PET-OMat-S (machine-learned potential) predicts that Sr6Pt2Au (P-31m) has a unit-cell volume of 356.0 Å³ and a number of atoms in the cell of 9. DFT (r2SCAN) gives ZrWC2 (P63/mmc) a unit-cell volume (Z = 2) of 91.20 Å³.